DFT results

At the rev-vdW-DF2 level, La2CBr2 [R-3m] shows a cell volume (hexagonal axes, 15 atoms) of 419.8 Å³.
According to r2SCAN meta-GGA, Cd$_{3}$SnS$_{3}$Se [#123] has a cell volume of 175.2 Å³ and a number of atoms in the cell of 8.
According to DFT (PBEsol), NaLaSn$_{2}$O$_{6}$ [#123] has a unit cell volume of 132.1 Å³ and a number of formula units Z of 1.
At the r2SCAN+D3(BJ)-ATM level, BaCaHf2O6 [I-42m] shows a conventional cell volume of 272.8 Å³ and a number of atoms in the cell of 20.
According to r2SCAN meta-GGA, Tl$_{4}$PbO$_{3}$ [#156] has a volume of the conventional unit cell (Z = 1) of 183.8 Å³.
According to r2SCAN+rVV10, La$_{2}$PbAt$_{2}$ [#164] has a volume of the conventional unit cell of 210.5 Å³, a number of atoms in the cell of 5 and a volume per atom of 42.10 Å³.
According to r2SCAN meta-GGA, CsRb2KH4 [P4/mmm] has a cell volume of 221.9 Å³, a number of atoms in the cell of 8 and a volume per atom of 27.74 Å³.
According to DFT (PBEsol), Au4Ge3Si3 [P-6m2] has a unit-cell volume of 191.0 Å³ and a number of atoms in the cell of 10.
At the r2SCAN+rVV10 level, vanadium(III) bromide [#193] shows a unit-cell volume of 223.6 Å³, a number of atoms in the cell of 8 and a volume per atom of 27.95 Å³.
At the r2SCAN+SOC level, WRu$_{2}$Ir [#63] shows a volume of the conventional unit cell of 226.4 Å³ and a number of formula units Z of 4.
According to r2SCAN meta-GGA, LiSr$_{2}$CuBi$_{2}$ [#187] has a cell volume of 170.6 Å³, a number of formula units Z of 1 and a volume per atom of 28.43 Å³.
According to r2SCAN+rVV10, Pb$_{2}$HgSnSe$_{4}$ [#10] has a unit cell volume (8 atoms) of 214.9 Å³.
According to r2SCAN meta-GGA, Sr$_{2}$MgTaO$_{6}$ [#225] has a volume of the unit cell of 513.2 Å³ and a number of formula units Z of 4.
At the rVV10 level, silicon monotelluride [#36] shows a unit cell volume (8 atoms) of 234.0 Å³ and a volume per atom of 29.25 Å³.
According to HSE06 hybrid DFT, Sc$_{3}$RhZn$_{2}$ [#123] has a volume of the conventional unit cell (Z = 1) of 108.3 Å³.
At the SevenNet-0 (machine-learned potential) level, 3C-silicon carbide [#216] shows a conventional cell volume (Z = 4) of 83.94 Å³ and a volume per atom of 10.49 Å³.
At the DFT (PBEsol) level, NbMoSi3C5 [R3m] shows a unit cell volume (hexagonal axes) of 345.8 Å³ and a number of formula units Z of 3.
At the DFT (PBEsol) level, Nd$_{2}$V$_{2}$O$_{7}$ [#227] shows a unit cell volume (Z = 8) of 1032 Å³.
According to DFT (PBE), ZrHf$_{2}$C$_{3}$ [#12] has a cell volume V of 152.8 Å³, a number of atoms in the cell of 12 and a volume per atom of 12.74 Å³.
At the DFT (PBEsol) level, Fe$_{2}$Ni$_{2}$Tl [#166] shows a cell volume V (hexagonal axes, Z = 3) of 194.6 Å³.
According to PET-MAD-S 1.6 (machine-learned potential), ZnBi$_{2}$F$_{8}$ [#12] has a unit-cell volume (Z = 2) of 316.3 Å³.
According to DFT-LDA, CaLaFe$_{2}$C$_{2}$ [#74] has a conventional cell volume of 377.4 Å³ and a number of atoms in the cell of 24.
At the r2SCAN+rVV10 level, CuSiS$_{3}$ [#12] shows a volume of the unit cell of 398.9 Å³ and a number of formula units Z of 4.
According to SCAN, RuSi2 [P4/mmm] has a volume of the conventional unit cell (3 atoms) of 42.31 Å³ and a volume per atom of 14.10 Å³.